Simulation summary

Task: estimate the PBE+U result for GdOF [Fddd].
Answer: unit cell volume 749.3 Å³ and number of formula units Z 16

Q: What does r²SCAN give for L12 TiZn3 [Pm-3m]?
A: The unit cell volume is 58.54 Å³, the number of formula units Z is 1 and the volume per atom is 14.64 Å³.

Task: estimate the HISS+SOC result for Ag2SrGeS4 [I222, no. 23].
Answer: unit cell volume (16 atoms) 361.6 Å³

Q: What does PET-OMAD-S (machine-learned potential) give for LaBa2SbS6 [Fm-3m, no. 225]?
A: The unit cell volume (Z = 4) is 1088 Å³ and the volume per atom is 27.21 Å³.